First-principles data

formula; space group; system; theory; monolayer total magnetic moment [μB per formula unit]; monolayer thickness t (top to bottom atomic plane) [Å]; relaxation strain of the exfoliated layer [%]; stacking period per layer in the parent crystal [Å]; d_min (interlayer, atom to atom) [Å]
vanadium disulfide; #194; -; r2SCAN+rVV10; 1; 2.96; 0.0; 6.04; 3.58
NbSe2; P-6m2; layer: kind 3 of 3; r2SCAN+rVV10; 0.43; 3.29; 0.4; 6.36; 3.60
nickel manganese oxide NiMn2O6; #12; -; r2SCAN+U+rVV10; 6; 1.90; -0.2; 4.40; 2.97